DFT (r2SCAN) run on GaTi3C [Cmcm, #63] finished: total magnetic moment per atom = 0.00 Bohr magnetons per atom
r²SCAN+U run on GaFeF5 [C2/m, #12] (remark: has imaginary modes) finished: largest imaginary phonon frequency = -49 cm^-1, phonon cut-off frequency ν_max = 710 cm^-1
hybrid DFT (HSE06) run on BiCoSe [Pmn21] finished: largest sphere-integrated Co moment magnitude = 1.13 μB
r²SCAN+rVV10 run on PtCa4 [Cmce, #64] finished: bulk layer spacing d = 6.91 angstrom, minimum interatomic separation between neighbouring layers = 4.01 angstrom